At the WC level, strontium hafnate (space group P4/mbm) shows a unit-cell volume of 135.8 Å³ and a number of atoms in the cell of 10. According to DFT (PBEsol), AgIn3As2Se2 (space group P-4m2) has a unit-cell volume of 222.6 Å³, a number of atoms in the cell of 8 and a volume per atom of 27.82 Å³.